Simulation summary

| crystal | symmetry | case | method | E_ads of OOH (r2SCAN) [eV] |
|---|---|---|---|---|
| Ta2TeSe3 | P63/mmc | (0001) surface, slab: large | r2SCAN | 4.44 |